compound, space group, system, functional, result, experimental value
zinc chromite, "Fd-3m, #227", -, DFT (PBE), D_calc 5.27 g cm⁻³; energy relative to competing phases -50 meV atom⁻¹; cohesive energy 4.99 eV atom⁻¹, "density = 5.3 g/cm³ (cubic spinel, specific gravity)"
FeO(OH), I41md, -, DFT (r2SCAN), D_calc 3.75 g cm⁻³; energy relative to competing phases 104 meV atom⁻¹; cohesive energy 4.51 eV atom⁻¹, "FeO(OH) (goethite, Pnma): density = 4.37 g/cm³ (from specific gravity)"
intermetallic ThReZn, "Imma, #74", -, r2SCAN+rVV10, D_calc 13.89 g cm⁻³; cohesive energy 5.46 eV atom⁻¹; density of states at the Fermi level 0.66 per eV per atom, -
Ac3O3I2Cl, P21/m, no spin, r2SCAN+rVV10, D_calc 7.28 g cm⁻³; cohesive energy 5.94 eV atom⁻¹, -
intermetallic Li3Pb, "Fm-3m, #225", -, DFT (r2SCAN), D_calc 5.12 g cm⁻³; energy relative to competing phases 1 meV atom⁻¹; cohesive energy 2.27 eV atom⁻¹; density of states at the Fermi level 0.31 per eV per atom, "density = 5.06 g/cm³ (β-Li3Bi type, X-ray density, X-ray diffraction)"
cesium rubidium selenide (CsRbSe), "R-3m, #166", -, r2SCAN+rVV10, D_calc 3.63 g cm⁻³; cohesive energy 2.71 eV atom⁻¹, -
KI2, Cmme, -, DFT (r2SCAN), D_calc 3.62 g cm⁻³; energy relative to competing phases 137 meV atom⁻¹; cohesive energy 2.13 eV atom⁻¹; density of states at the Fermi level 0.51 per eV per atom, -
intermetallic La2Mg, "I4/mmm, #139", -, DFT (r2SCAN), D_calc 4.93 g cm⁻³; cohesive energy 3.28 eV atom⁻¹; density of states at the Fermi level 0.69 per eV per atom, -
Mg3Cd5B4, P-6m2, -, DFT (r2SCAN), D_calc 6.16 g cm⁻³; energy relative to competing phases 18 meV atom⁻¹; cohesive energy 3.03 eV atom⁻¹; density of states at the Fermi level 0.22 per eV per atom, -
Ca2Ga2O2Se3, P-3m1, -, optB86b-vdW, D_calc 4.31 g cm⁻³; energy relative to competing phases 29 meV atom⁻¹; density of states at the Fermi level 0.04 per eV per atom, -
BeB2C2, "I-42d, #122", -, DFT (PBE), D_calc 2.88 g cm⁻³; energy relative to competing phases 149 meV atom⁻¹; cohesive energy 6.36 eV atom⁻¹, -
rubidium copper trifluoride, "C2221, #20", -, DFT (r2SCAN), D_calc 4.57 g cm⁻³; energy relative to competing phases 23 meV atom⁻¹; cohesive energy 3.81 eV atom⁻¹, -